Computed values

Formula; Symmetry; Case; Method; Remark; Result
trigonal BaMgO2; #152; -; r2SCAN; -; max. polar LO freq. 669 1/cm
wolframite-type FeNbO4; -; Nb_i^×, pure-element reservoirs, 24-atom supercell; PBEsol; doubtful: a label or description may not fit the structure that was computed; defect formation energy -2.9 eV
ZnGa2S4; P-42m; self-trapped electron; r2SCAN; no self-trapped carrier was found; EST 0.00 eV
L12 ScAl3; #221; valence-band holes; r2SCAN+SOC; The undoped crystal's own electrons and holes change the coefficient by 10 μV/K or more up to 10²¹ per cm³ at 300 K, up to 10²¹ at 600 K and up to 10²¹ at 900 K, and the second set's often at heavier doping and lower temperature too. Those values hang on the overlap, and on giving electrons and holes the same relaxation time. r2SCAN can close a real gap. HSE06 gives these bands no gap; "largest ratio of power factor to scattering time at room temperature 0.058 ×10¹⁰ W/(m K² s); largest ratio of power factor to scattering time at 600 K 0.26 ×10¹⁰ W/(m K² s); largest ratio of power factor to scattering time at 900 K 0.43 ×10¹⁰ W/(m K² s)"
orthorhombic IrNiPd4; #38; biaxially strained by -0.75% in the (001) plane; PBEsol; -; total magnetic moment per atom 0.3 μB/atom
hexagonal ZnIn2S4; P-3m1; at 300 K; r2SCAN+rVV10; -; "κL,a 5.7 W/(m K); κph ∥ b 5.7 W/(m K); κ_lat (c axis) 0.81 W/(m K)"
orthorhombic Cd3SeS2; #43; In_Cd, crystallographic site 16b, atomic coordinates (0.01, 0.08, 0.5); r2SCAN+rVV10 with HSE06 band edges; -; "(+/0) charge transition level above the VBM 1.87 eV; (+/0) charge transition level below the CBM 0.02 eV"
triclinic C15H17N5O; #2; -; r2SCAN+rVV10; -; volume 9 Å³ per atom
monoclinic Si(SeO3)2; #14; evaluated at temperature T = 600 K; r2SCAN; -; "upper cut-off frequency enclosing 50% of the integrated spectral thermal conductivity κ(ω) for 100 nm grains 84 1/cm; upper cut-off frequency enclosing 90% of the integrated spectral thermal conductivity κ(ω) for 100 nm grains 344 1/cm"
Ni3Ag7; C2/m; -; PBEsol; -; computed bandgap energy 0.0 eV
cubic Ba3GeO5; #215; -; HSE06; -; computed bandgap energy 3.8 eV
monoclinic SrGa2Ge2O8; #14; Si_Ga, Wyckoff site 4e at 0.07, 0.69, 0.05, growth conditions giving the lowest defect formation energy; r2SCAN with HSE06 band edges; -; "formation energy in the +1 charge state with the Fermi level at the valence band maximum -3.40 eV; formation energy in the -1 charge state with the Fermi level at the valence band maximum 6.27 eV"
tetragonal Cs4OsO4; #87; -; r2SCAN; -; mn* parallel to the (001) plane 13 m₀
NaMn2Cl5; Cmcm; -; r2SCAN+U+rVV10; -; "Vzz(Na) 0.70 ×10²¹ V/m²; asymmetry parameter of the electric field gradient at Na 0.71; absolute value of eQV_zz/h at the sodium nucleus 1.75 MHz; highest NQR transition frequency for Na 0.948 MHz; Vzz(Mn) -4.87 ×10²¹ V/m²; asymmetry parameter of the electric field gradient at Mn 0.34"
trigonal Mg2Cd4S3Se3; #156; under an applied pressure of 1.5 GPa; PBEsol+D3; -; computed bandgap energy 1.3 eV
Sr2CeZnS5; Cmc21; -; r2SCAN; -; electron band mass 37.00 m₀
EuY2Te4; P2/m; -; HSE06; -; computed minimum vertical gap between the valence and conduction bands 0.83 eV
rhombohedral Sc3Ni8Cu; #160; -; r2SCAN; -; "elastic constant C11 267 GPa; elastic constant C12 117 GPa; elastic constant C13 103 GPa; elastic constant C33 277 GPa; elastic constant C44 64.3 GPa; elastic constant C14 -10.9 GPa"
PdGa5; I4/mcm; (110) surface, ending in half a plane of Ga over Ga; r2SCAN; -; Δz of surface Ga (positive away from the slab center) -0.34 Å
CoVSe3; P21/m; -; PBEsol; -; formation enthalpy -0.6 eV/atom
monoclinic BaInBi2; #15; -; r2SCAN+rVV10; -; "G 12.9 GPa; tensile modulus 34.0 GPa; transverse contraction ratio 0.32; mass density 7.90 g/cc; bulk modulus 30.8 GPa; universal elastic anisotropy (AU) 1.6"
ScSbO3; R3m; -; r2SCAN; signs depend on the cell's orientation; "lattice-mediated part of the Pockels coefficient r33 -4.67 pm/V; lattice-mediated part of the Pockels coefficient r22 -2.39 pm/V; lattice-mediated part of the Pockels coefficient r51 -1.16 pm/V; lattice-mediated part of the Pockels coefficient r13 -1.17 pm/V"
hexagonal AuSn (0001)/rhombohedral CaUO4 (01-12) junction; -; -; r2SCAN+rVV10; -; "minimum atom–atom distance between film and substrate 2.09 Å; interface dipole -0.16 eV"
Mn3(PO4)2; P21/c; (011) surface, ending in half a plane of O over Mn, half a plane of O and P, from the bulk band edges; r2SCAN+U; -; CBM depth below vacuum 2.9 eV